Formula  System  Functional  Remark  Most negative stable charge state [e]
baddeleyite (ZrO₂)  defect pair of O-site N and O-site N  DFT-HSE06  shallow levels aren't counted  -2